Task: estimate the r2SCAN result for NbCrIr2 (#123).
Answer: abs(m_spin) on Cr (SOC) 2.84 Bohr magnetons